Computed values

| Crystal | Symmetry | Functional | Electronic density of states N(E$_F$) with SO coupling [per eV per atom] |
|---|---|---|---|
| AuRh$_4$Ti$_5$ | Pmmm | r²SCAN | 0.82 |